Simulation summary

r2SCAN run on rhombohedral LaScSe2 (lanthanum scandium selenide) [#166] finished: permittivity at 633 nm (ε1) = -2.1, permittivity at 633 nm (ε2) = 2.8
r2SCAN run on tetragonal Sc2Rh5AgB2 (scandium rhodium silver boride) [#127] finished: volume = 13.6 Å³ per atom
r2SCAN+SOC run on triclinic Rb2Cr2UO10 (rubidium chromium uranium oxide) [#2] finished: valence spin splitting = 0.00 meV, valence spin splitting coefficient α = 0.00 eV Å, conduction spin splitting = 0.00 meV, conduction spin splitting coefficient α = 0.00 eV Å
r2SCAN run on Zr2ZnSi [Amm2] finished: states at the Fermi level = 0.56 per eV per atom